Calculated properties

With DD-r2SCANH, we obtain for PbCd3Se2S2 (P1) (Cm order with 64% unlike pairs) a calculated band gap of 2.4 eV.
Calculations on YCu4Al2 (I4/mmm, no. 139) (-3.6% biaxial strain in the (001) plane) with rSCAN yield a calculated band gap of 0.0 eV.